{"formula": "EuHF", "sg": "Pnma, orthorhombic", "xc": "r2SCAN+U, with Eu²⁺ and U = 5 eV", "r2SCAN+U band gap including 4f electrons [eV]": 2.66}